First-principles data

Crystal & Space group & Functional & Remark & Result \\
\hline
monoclinic Ba2Hf3O8 & C2/m & DFT-r2SCAN & - & cell volume (Z = 2) 426.1 Å³; volume per atom 16.39 Å³ \\
KCuC2 & P4/mmm & DFT-PBEsol & - & cell volume 87.88 Å³; number of formula units Z 1 \\
orthorhombic Co2Cu2Al & Imm2 & EAM (force field) & doubtful: it relaxed to a cell whose proportions differ from the given one's by over 8% & cell volume 124.9 Å³; number of formula units Z 2 \\
MgTi2Sn & P4/mmm & DFT-r2SCAN & - & cell volume 76.40 Å³; number of formula units Z 1 \\